Pna21 ZnCl2 (100) on top of I4/mcm SrS2 (100) by r2SCAN+rVV10 with HSE06 band edges → valence band lineup (ZnCl2 measured from SrS2) -3.47 eV, conduction band lineup (ZnCl2 measured from SrS2) -0.274 eV
Pnma SrV2O6 (001) on top of P4/nmm SnO (001) by r2SCAN+rVV10 with HSE06 band edges → valence band lineup (SrV2O6 measured from SnO) -3.45 eV, conduction band lineup (SrV2O6 measured from SnO) 0.52 eV
F-43m AlSb (110) on top of Im-3 CoSb3 (110) by r2SCAN+rVV10 with HSE06 band edges → valence band lineup (AlSb measured from CoSb3) -0.516 eV
P63/mmc MoSe2 (0001) on top of F-43m BN (110) by r2SCAN+rVV10 with HSE06 band edges → valence band lineup (MoSe2 measured from BN) 2.68 eV, conduction band lineup (MoSe2 measured from BN) -1.71 eV
Pca21 PtGeSe (010) on top of F-43m SiC (100) by r2SCAN+rVV10 with HSE06 band edges → valence band lineup (PtGeSe measured from SiC) 1.44 eV, conduction band lineup (PtGeSe measured from SiC) 0.116 eV
Pa-3 SrN2O6 (100) on top of F-43m AlP (100) by r2SCAN+rVV10 with HSE06 band edges → valence band lineup (SrN2O6 measured from AlP) -4.09 eV, conduction band lineup (SrN2O6 measured from AlP) -0.578 eV
P3121 BaZnO2(10-10) on Cmcm BaZnOS(110), fit 2 by r2SCAN+rVV10 with HSE06 band edges → valence band lineup (BaZnO2 measured from BaZnOS) -1.23 eV, conduction band lineup (BaZnO2 measured from BaZnOS) -0.625 eV
Pnma Ca2Ge (100) on top of P42/mnm SnO2 (101), coincidence cell 2 by r2SCAN+rVV10 with HSE06 band edges → valence band lineup (Ca2Ge measured from SnO2) 4.21 eV, conduction band lineup (Ca2Ge measured from SnO2) 2.05 eV
Fm-3m SrSe(100) on P63/mmc BN(0001) by r2SCAN+rVV10 with HSE06 band edges → valence band lineup (SrSe measured from BN) 2.07 eV, conduction band lineup (SrSe measured from BN) -0.503 eV
P3121 AlPO4 (0001) on top of R-3m Ba3As2O8 (0001) by r2SCAN+rVV10 with HSE06 band edges → valence band lineup (AlPO4 measured from Ba3As2O8) -0.253 eV, conduction band lineup (AlPO4 measured from Ba3As2O8) 1.32 eV
P-3m1 CaCd2Sb2(0001) on I4/mmm Sr3Ti2O7(001) by r2SCAN+rVV10 with HSE06 band edges → valence band lineup (CaCd2Sb2 measured from Sr3Ti2O7) 2.95 eV, conduction band lineup (CaCd2Sb2 measured from Sr3Ti2O7) 0.0789 eV
R-3c LaAlO3 (0001) on top of P42/mnm TiO2 (101) by r2SCAN+rVV10 with HSE06 band edges → valence band lineup (LaAlO3 measured from TiO2) -0.63 eV, conduction band lineup (LaAlO3 measured from TiO2) 1.24 eV